AMSET without the carriers' screening of phonons (r2SCAN's bands fitted to HSE06's, with spin-orbit coupling) predicts that ZnBe2Se3 (space group Cc) has a polar optical phonon (POP) fraction of intrinsic hole scattering at 900 K of 95 %, a p-type power factor anisotropy at 900 K (AMSET, best-axis peak over worst-axis value at the same doping) of 1.3, an AMSET best-axis power factor S²σ at optimal hole doping at 900 K of 16.7 μW/(cm K²), an electrical conductivity σ computed with AMSET for 10¹⁹ cm⁻³ hole doping at 900 K of 17 S/cm and a μ_h (p = 10¹⁹ cm⁻³, 900 K, AMSET) of 10 cm2/V·s.
r2SCAN+rVV10 predicts that the tetragonal IrO₂(100)/orthorhombic MgGeN₂(010) interface (remark: this method failed a lab check: work of separation) has a work of separation (WoS) of 2.48 J m-2.
r2SCAN+rVV10 gives 3R-TaS₂ a spin polarization of the current (negative for minority spin) of 17 %, a square root of the Fermi-surface average of v_F² of 2.55 10⁵ m/s, a lowest plasma frequency ω_p along any direction of 0.51 eV, a product of bulk resistivity and electron mean free path of 26.9 10⁻¹⁶ Ω m², a ρλ along the best axis of 18.3 10⁻¹⁶ Ω m² and a resistivity × electron MFP, worst axis of 409.0 10⁻¹⁶ Ω m².
TASK gives tetragonal SrWO₄ (uniaxial ε_[110] = +1.6%, ε_⊥ = 0) a calculated direct band gap of 5.503 eV.
r²SCAN predicts that TiTa₂Ru (space group I4/mmm) has a worst-axis ρ_0λ of 24.8 ×10⁻¹⁶ Ω m².
r²SCAN predicts that the (001) surface of Mg2In3Sn3 (space group Pmmm) (ending in InSn over MgIn and, on the other side, ending in MgIn over 2 Sn) has a mean surface energy γ of 0.53 J m-2 and an azimuthally averaged mean surface stress (tensile > 0) of 1.4 N/m.
r2SCAN with HSE06 band edges gives Si on B's site in CuBS2 (space group I-42d) a ZPL position for hole capture by a center of charge -1 of 2.30 eV, a Franck–Condon shift for hole capture at charge -1 of 0.52 eV, a PL peak position for radiative hole capture by the -1 charge state of 1.78 eV and an emission linewidth at room temperature for hole capture by the -1 charge state of 0.40 eV.
r²SCAN gives Li4GeS4 (space group Pnma) an E_form of -1.21 eV per atom.
r²SCAN predicts that Sc₃Ti₄Ge₂N₁₀ (space group P1̄) has a crystal density of 4.93 g/cc, a formation energy with respect to competing phases of 265 meV atom⁻¹, an atomization energy per atom of 5.85 eV per atom and a DOS(E_F) of 0.28 per eV per atom.
r2SCAN+rVV10 gives Rb₂S₂ (space group Immm) a rubidium phonon band centre of 77 cm-1 and a sulfur phonon band centre of 184 cm-1.
r²SCAN gives MgHg₄S₂Se₃ (space group R3m) (ε_biax = -2.25% in the (0001) plane, all other strains zero) a mean nearest-neighbor separation of 2.550 angstrom, a distance from sulfur to the closest atom in its first coordination shell of 2.483 angstrom and a d_max from S to its first coordination shell of 2.550 angstrom.
HSE06 predicts that FrRbPa₂Te₆ (space group Fm3̄m) has a calculated minimum vertical gap between the valence and conduction bands of 0.83 eV.